Computed values

Task: estimate the r²SCAN result for the (100) face of Cu<sub>2</sub>GaAl<sub>3</sub> (space group P-4m2) (CuGaAl-terminated, with CuAl<sub>2</sub> beneath).
Answer: work function 4.63 eV